Simulation summary

crystal, symmetry, case, functional, remark, "κ_ph along b (600 K, Peierls–Boltzmann equation, r²SCAN+U, mass substitution on one element) [W m-1 K-1]", r²SCAN+U Boltzmann transport lattice thermal conductivity κ_lat along c at 600 K with one element assigned a different mass [W m-1 K-1]
orthorhombic CrAlMgO4, Imma, "temperature: 600, mass of: Cr, mass: 27.0", "Boltzmann equation in r2SCAN+U, with Cr's mass set to 27", without scattering by spins, 18.71, 19.12